Simulation summary

DFT-PBEsol run on Pt2YLa (Amm2, #38), +1.6% biaxial strain parallel to (001) (remark: without LO-TO splitting) finished: ω_max(Γ) = 155 cm^-1
DFT-PBEsol run on CuAg2Al3S6 (C2) finished: bulk modulus K = 80 GPa
DFT-r2SCAN run on ZnMgGeO4 (P4122, #91) finished: principal EFG component Vzz at the Mg site = -0.81 ×10²¹ V/m², asymmetry parameter η of the Mg EFG tensor = 0.63, magnitude of e²qQ/h at the Mg site = 3.88 MHz, highest ν_NQR(Mg) = 1.09 MHz, principal EFG component Vzz at the Zn site = -2.43 ×10²¹ V/m², asymmetry parameter η of the Zn EFG tensor = 0.93
r2SCAN+SOC run on Bi2CuScS5 (Cmc21), holes (remark: The undoped crystal's own electrons and holes change the coefficient by 10 μV/K or more up to 10¹⁸ per cm³ at 600 K and up to 10¹⁹ at 900 K, and the second set's often at heavier doping and lower temperature too. Those values, of which some even have their sign reversed, hang on the gap, and on giving electrons and holes the same relaxation time. r2SCAN usually makes a gap too narrow) finished: Seebeck coefficient S at T = 900 K and doping concentration 1e+18 cm⁻³ = -37 μV K⁻¹, Seebeck coefficient S at T = 900 K and doping concentration 1e+19 cm⁻³ = 407 μV K⁻¹, Seebeck coefficient S at T = 900 K and doping concentration 1e+20 cm⁻³ = 311 μV K⁻¹, Seebeck coefficient S at T = 900 K and doping concentration 1e+21 cm⁻³ = 146 μV K⁻¹
r2SCAN+SOC run on NbBr4 (niobium(IV) bromide) (C2/m, #12), holes (remark: The undoped crystal's own electrons and holes change the coefficient by 10 μV/K or more up to 10¹⁸ per cm³ at 600 K and up to 10¹⁹ at 900 K, and the second set's often at heavier doping and lower temperature too. Those values, of which some even have their sign reversed, hang on the gap, and on giving electrons and holes the same relaxation time. r2SCAN usually makes a gap too narrow. HSE06 gives these bands a gap of 1.75 eV; The holes are so heavy that they may hop rather than move in bands, which the calculation assumes) finished: Seebeck coefficient S at T = 900 K and doping concentration 1e+18 cm⁻³ = -479 μV K⁻¹, Seebeck coefficient S at T = 900 K and doping concentration 1e+19 cm⁻³ = 239 μV K⁻¹, Seebeck coefficient S at T = 900 K and doping concentration 1e+20 cm⁻³ = 398 μV K⁻¹, Seebeck coefficient S at T = 900 K and doping concentration 1e+21 cm⁻³ = 202 μV K⁻¹
r2SCAN+rVV10 shifted to the HSE06 gap run on C2H8N4O4S2 (P-1) finished: zero-frequency electronic refractive index = 1.72, high-frequency dielectric constant = 2.96, n(589 nm) = 1.75, static electronic birefringence = 0.294, birefringence value (Δn) at λ = 589 nm = 0.331, reciprocal dispersive power = 30
DD-r2SCANH run on X2-Sc2SiO5 (C2/c) finished: calculated energy gap = 7.81 eV
HSE06+SOC run on PbPt5Si (P4/mmm, #123) finished: intrinsic Saa(300 K) = 12 μV K⁻¹, intrinsic Saa(600 K) = 22 μV K⁻¹, intrinsic Saa(900 K) = 26 μV K⁻¹, c-axis Seebeck coefficient αc (undoped, T = 300 K) = -13 μV K⁻¹, c-axis Seebeck coefficient αc (undoped, T = 600 K) = -23 μV K⁻¹, c-axis Seebeck coefficient αc (undoped, T = 900 K) = -32 μV K⁻¹